Calculated properties

SrFeCO2 in P4/mmm; DFT (PBEsol); unit-cell volume (5 atoms) 57.18 Å³; volume per atom 11.44 Å³
VTlH in Pmm2, orthorhombic; DFT (r2SCAN); unit-cell volume 920.4 Å³; number of atoms in the cell 60
chalcopyrite ZnSiAs2 in I-42d; DFT (r2SCAN); unit-cell volume 343.4 Å³; number of formula units Z 4
SrHgF3 in R3c; DFT (r2SCAN); unit-cell volume (hexagonal axes, Z = 6) 564.1 Å³
K15Gd2Bi3 in P-3m1, trigonal; DFT (r2SCAN); unit-cell volume 1293 Å³; number of formula units Z 1; volume per atom 64.66 Å³
InSe in Pnnm; DFT (PBEsol); unit-cell volume 204.1 Å³; number of atoms in the cell 8
RbBeBO3 in P-6, hexagonal; DFT (r2SCAN); unit-cell volume 83.22 Å³; number of formula units Z 1
CuAg in P-6m2, hexagonal; DFT (r2SCAN); unit-cell volume (Z = 1) 29.24 Å³; volume per atom 14.62 Å³
V3Mn2Fe in P-3m1, trigonal; DFT (r2SCAN); unit-cell volume (6 atoms) 79.80 Å³
ThOsH6 in R-3m, rhombohedral; r2SCAN+rVV10; unit-cell volume (hexagonal axes) 205.5 Å³; number of formula units Z 3
Pd3Ni3Ag2AuSn6 in R3; HSEsol; unit-cell volume (hexagonal axes, 45 atoms) 784.4 Å³
NaLiAl2Te4 in I-4, tetragonal; DFT (r2SCAN); unit-cell volume (16 atoms) 518.0 Å³
Si(CN2)2 (silicon dicarbodiimide) in P-4n2, tetragonal; DFT (PBE); unit-cell volume (Z = 2) 282.5 Å³
Cu2ZnSiTe2Se2 in C2, monoclinic; DFT (r2SCAN); unit-cell volume (Z = 2) 380.0 Å³
HfZrGe2O8 in I-4, tetragonal; DFT (r2SCAN); unit-cell volume 249.1 Å³; number of atoms in the cell 24
Ti3GaB in Cmcm, orthorhombic; PET-OMAD-S (machine-learned potential); unit-cell volume 289.3 Å³; number of formula units Z 4